DFT results

- C₆H₂O₂Br₄ (space group P2₁/c, no. 14): r2SCAN+rVV10 distance to the next valence band 0.00 eV
- chalcopyrite CdGeAs2 (space group I-42d), neutral Cd vacancy, Cd-rich: r2SCAN+rVV10 unrelaxed formation energy 2.64 eV, change of net moment 0.0 μB
- Cs₂P₂S₆ (space group Immm, no. 71): r2SCAN and r2SCAN+rVV10 highest polar longitudinal frequency 688 cm-1
- CaCu2Ga3 (space group P6/mmm): DFT-r2SCAN field gradient Vzz (Ca) 1.71 ×10²¹ V/m², field gradient's asymmetry (Ca) 0.00, quadrupole coupling size (Ca) 1.69 MHz, highest NQR line (Ca) 0.361 MHz, field gradient Vzz (Cu) -0.33 ×10²¹ V/m², field gradient's asymmetry (Cu) 0.00